Q: What does the Bethe-Salpeter equation for an X-ray absorption spectrum (on r2SCAN's bands) give for baddeleyite-type TaON?
A: The O K-edge XANES first-peak cross section (BSE) is 1.38 Mb.